Simulation summary

- O₇PbTi₃ [P2₁/m]: hybrid DFT (HSE06) ratio of the heavier carrier's mean mass to the lighter one's in HSE06 1.76